Within HSE, carbon on the oxygen site in yavapaiite-type BaGeP$_{2}$O$_{8}$ (No. 12) (Wyckoff 8j, x = 0.02, y = 0.25, z = 0.32) (remark: further charges may be stable) is found to have a charge-state transition level (−/2−) referenced to the VBM of 5.16 eV and a charge-state transition level (−/2−) under the CBM of 1.38 eV. Within r2SCAN with HSE06 band edges, interstitial Ru in LiMg2RuH7 (P63/mmc) is found to have a charge-state transition level (3−/4−) referenced to the VBM of 4.09 eV and a charge-state transition level (3−/4−) under the CBM of 0.45 eV.